Calculated properties

We ran r²SCAN on hexagonal yttrium scandium germanide (Y<sub>3</sub>Sc<sub>2</sub>Ge<sub>3</sub>) (No. 193) and found that its Fermi velocity is 2.47 10⁵ m/s.